DFT results

Hg2SnS (space group P21/m); r2SCAN+rVV10; intensity reflection coefficient at 450 nm 51 %; intensity reflection coefficient at 550 nm 50 %; intensity reflection coefficient at 633 nm 53 %; intensity reflection coefficient at 650 nm 53 %
Be2 Cd1 S5 Zn2 (space group R3m, #160), under biaxial strain of +1% in the (11-20) plane; M06-SX; computed E_g 3.27 eV
Ge1 Hf1 O8 Si1 Zr1 (space group I-4m2, #119); HSE06+BSE; E_b (lowest direct exciton) 0.684 eV; E_opt (first bright exciton) 6.168 eV; 589 nm refractive index with excitonic contributions included 2.048
Li2 O8 W2 Zn1 (space group P-1, #2), T/K = 300; r2SCAN; phonon frequency at 50% of cumulative κ_lat (grain size 100 nm) 72 cm⁻¹; phonon frequency at 90% of cumulative κ_lat (grain size 100 nm) 364 cm⁻¹
Ag1 Br8 K3 Tl3 (space group C2/m, #12); r2SCAN+rVV10; shortest Ag–Br bond length 2.60 angstrom; shortest K–Br bond length 3.20 angstrom; shortest Tl–Br bond length 3.28 angstrom
Ca1 Cu1 Ni1 (space group Cm, #8); r2SCAN; real part of the dielectric constant at a wavelength of 633 nm -5.5; imaginary part of the dielectric constant at a wavelength of 633 nm 16
wurtz-stannite Cu2CdSiS4; r2SCAN; conduction-band Fröhlich electron–phonon coupling constant 0.409; electron polaron binding energy 14 meV; electron polaron mass 0.25 mₑ; Frohlich coupling strength for holes 0.850; polaron binding energy E_p (holes) 29 meV; polaronic hole mass 1.1 mₑ
Ge2 K2 O7 Sn2 (space group P-3m1, #164); r2SCAN; electron density-of-states effective mass 0.98 mₑ; effective density of states for electrons at T = 300 K 2.4e+19 cm⁻³; energy separation to the next conduction band 2.08 eV; m_h* 1.9 mₑ; density-of-states mass m_d* for holes 2.3 mₑ; hole effective density of states (Nv) at 300 K 8.7e+19 cm⁻³
a-Sn0.44In0.39Ga0.17O1.72; r2SCAN+rVV10 (remark: a learned potential made the glass); dielectric constant (electronic part) 4.21; ε(0) 14.5
Ga2 Ni1 Rh4 Zn1 (space group P4/mmm, #123); r2SCAN; shortest Ni–Rh bond length 2.56 angstrom; shortest Rh–Ga bond length 2.56 angstrom; shortest Rh–Zn bond length 2.59 angstrom
Cu2 La1 O4 Sb2 Te2 (space group I4/mmm, #139); r2SCAN+rVV10; density of states at the Fermi level with spin-orbit coupling 0.18 per eV per atom
Na2CaGeCl6 (space group R3); PBEsol; computed widest band gap in the vicinity of the Fermi level 3.942 eV; computed energy gap between occupied and unoccupied states 3.942 eV
spinel ZnSc2O4; AFQMC on cohesion (against r2SCAN); ΔE_coh (AFQMC − DFT) -0.04 eV atom⁻¹
As1 Ba8 Pt3 (space group R-3m, #166); r2SCAN+rVV10; electron count per formula unit in the interstitial region 0.07
B1 Co6 Ti2 (space group Fm-3m, #225); TM; electronic DOS in a window of about ±0.2 eV centered on the Fermi energy 0.337 states/eV per atom; spin polarization near the Fermi level -65.20 %; maximum site-projected spin moment 0.631 μB
Im-3m Cs(110) on C2/c Bi2Se3O10(110); r2SCAN+rVV10 (remark: this method failed a lab check: work of separation); work of separation per unit area 1.13 J/m^2